Simulation summary

At the r²SCAN+rVV10 level, C24H30CdN4O10S2 (C2) shows a bulk modulus of 19 GPa.
At the r²SCAN with HSE06 band edges level, the point defect Dy(Ba) in NbGaBa2O6 (Fm-3m) (remark: further charges may be stable) shows a zero phonon line (hole capture at charge 0) of 4.02 eV, a relaxation energy (hole capture at charge 0) of 0.94 eV, a mean phonon energy (hole capture at charge 0) of 75 meV, a classical barrier to nonradiative capture (hole capture at charge 0) of 2.53 eV, an emission peak if radiative (hole capture at charge 0) of 3.08 eV and an emission width at 300 K (hole capture at charge 0) of 0.66 eV.
At the r2SCAN level, BaHf4N6 (Cmcm) shows a field gradient Vzz (Ba) of -14.5 ×10²¹ V/m², a field gradient's asymmetry (Ba) of 0.40, a quadrupole coupling size (Ba) of 83.0 MHz and a highest NQR line (Ba) of 42.6 MHz.
At the r²SCAN+rVV10 with HSE06 band edges level, WTeSe on MoSSe shows an electron barrier from the lower sheet into the upper of -0.249 eV.
According to r2SCAN, amorphous molybdenum-titanium-silicon (72 at.% Mo, 16 at.% Ti and 12 at.% Si) (remark: a learned potential made the glass; this method failed its lab check) has a total thermal conductivity at 300 K of 6.29 W/(m K), an electronic thermal conductivity at 300 K of 5.57 W/(m K) and a vibrational thermal conductivity at 300 K of 0.72 W/(m K).
According to r2SCAN, ScZrS (P4/nmm) has a density of 4.64 g/cm³.
At the r2SCAN level, CaPdPt2 (R-3m) shows a calculated band gap of 0.0 eV.
At the r2SCAN level, the (001) surface plane of Nb3MgBi6O18 (P1) (top layer O, then O and Nb2O, from the bulk band edges) shows a surface electron affinity of 6.5 eV.
According to r2SCAN, GaLuO3 (P63cm) has a mean on site force constant (Lu) of 264 N/m, a mean on site force constant (Ga) of 285 N/m and a mean on site force constant (O) of 209 N/m.
According to HSE06, interstitial Zn in rutile TiO2 (P42/mnm) (remark: further charges may be stable) has an emission width at 300 K (hole capture at charge +1) of 0.65 eV.
At the r²SCAN+SOC level, Sr3P2S8 (P-3m1) shows a valence spin splitting of 0.00 meV, a valence spin splitting coefficient α of 0.00 eV Å, a conduction spin splitting of 0.00 meV and a conduction spin splitting coefficient α of 0.00 eV Å.
According to r2SCAN, Pt2Pd2Rh (C2/m) has a mean Bader charge (Rh) of 0.23 e, a mean Bader charge (Pd) of 0.07 e and a mean Bader charge (Pt) of -0.18 e.